When C$_{14}$H$_{18}$Br$_2$At$_2$N$_2$ [No. 2] is calculated with r²SCAN (remark: doubtful), the m$_h$* (harmonic average over directions) is 3.891 m_0.
We ran GGA-PBEsol on AuClCs$_2$ [No. 123] and found that its m$_h$* (harmonic average over directions) is 0.511 m_0, its G$_H$ is 9.90 GPa, its VRH Young's modulus is 24.80 GPa, its elastic modulus C$_{11}$ is 28.90 GPa and its elastic modulus C$_{12}$ is 9.95 GPa.
When SrCa2Bi2 [P-3m1] is calculated with r²SCAN, the m$_h$* (harmonic average over directions) is 0.343 m_0.
We ran optB86b-vdW+U on ordered Mg$_{0.5}$Zn$_{0.5}$SiO$_3$ [No. 23] (remark: doubtful) and found that its m$_h$* (harmonic average over directions) is 2.753 m_0.
When ordered MgBe$_2$S$_{1.5}$Se$_{1.5}$ [No. 156] is calculated with r²SCAN, the m$_h$* (harmonic average over directions) is 0.567 m_0.
When Ca$_4$MgSe$_5$ [No. 166] is calculated with mBEEF, the m$_h$* (harmonic average over directions) is 0.557 m_0.
We ran WC on Al$_5$As$_3$GaP$_3$ [No. 156] and found that its m$_h$* (harmonic average over directions) is 0.253 m_0.
When Be3Cd3SeTe5 [P3m1] is calculated with vdW-DF2, the m$_h$* (harmonic average over directions) is 0.249 m_0.
When ordered ZnSe$_{0.5}$S$_{0.5}$ [No. 115] ((1+1) SL) is calculated with TM, the m$_h$* (harmonic average over directions) is 0.332 m_0.
We ran OFR2 on HgLi$_2$Se$_4$Si [No. 82] (remark: doubtful) and found that its m$_h$* (harmonic average over directions) is 0.561 m_0.
When Sr4BaS5 [I4/mmm] is calculated with WC, the m$_h$* (harmonic average over directions) is 0.491 m_0.
When ordered BiAsSe$_{1.5}$Te$_{1.5}$ [No. 160] is calculated with r²SCAN+rVV10, the m$_h$* (harmonic average over directions) is 0.352 m_0.
When Br$_5$CsMgRb$_2$ [No. 71] is calculated with LDA (remark: doubtful), the m$_h$* (harmonic average over directions) is 1.650 m_0.
When Rb4Br3I [Cmmm] is calculated with r²SCAN+SOC (remark: doubtful), the m$_h$* (harmonic average over directions) is 1.762 m_0.
We ran SCAN+rVV10 on AlBaInO$_4$ [No. 107] and found that its m$_h$* (harmonic average over directions) is 1.502 m_0.
We ran LDA on CaClInS [No. 160] and found that its m$_h$* (harmonic average over directions) is 0.593 m_0.